Calculated properties

Calculations on a cubic AlSb(110)/tetragonal AgInSe₂(110) junction, lattice match 4 with DFT-HSE06 (remark: this method missed its lab check) yield a valence offset (film less substrate) of 0.94 eV and a conduction offset (film less substrate) of 1.61 eV.
Calculations on ZrCu₆Al (P4/mmm) (keeping the ZrPt₆Al lattice) with MGGAC yield a density of states within about 0.2 eV of the Fermi level of 0.543 states/eV per atom.
With DFT-r2SCAN, we obtain for SnB₄S₇(100) surface (Pmn2₁) (terminated by BS₂ over S, from the bulk band edges) a surface electron affinity of 3.40 eV.
With DFT-r2SCAN, we obtain for Ba2Ga2O5 (Imma) a mean Bader basin volume (Ba) of 22.2 Å³, a mean Bader basin volume (Ga) of 8.7 Å³ and a mean Bader basin volume (O) of 13.6 Å³.
With r2SCAN+rVV10, we obtain for La₃NTeSe (P2₁/m) a resistivity times mean free path along worst axis of 101 ×10⁻¹⁶ Ω m².
Calculations on Pt₁₂Ga₃Si (P4/mmm) with DFT-r2SCAN yield a plasma frequency of 3.25 eV, a rms Fermi velocity of 3.36 ×10⁵ m/s, a resistivity times mean free path of 16.7 ×10⁻¹⁶ Ω m², a lowest plasma frequency of 3.22 eV, a highest plasma frequency of 3.27 eV and a resistivity times mean free path along best axis of 16.1 ×10⁻¹⁶ Ω m².
With r2SCAN+rVV10, we obtain for C₂₀H₂₀N₂O₈Zn (P-1) an elastic constant (C11) of 30.6 GPa, an elastic constant (C12) of 12.9 GPa, an elastic constant (C13) of 18.3 GPa, an elastic constant (C22) of 26.0 GPa, an elastic constant (C23) of 23.8 GPa and an elastic constant (C33) of 71.2 GPa.
With DFT-HSE06, we obtain for substitutional Si on the Al site (Si_Al) in Mg₂Al₂S₅ (P-3m1) a transition level above valence band (+1/-1) of 1.80 eV and a transition level below conduction band (+1/-1) of 1.14 eV.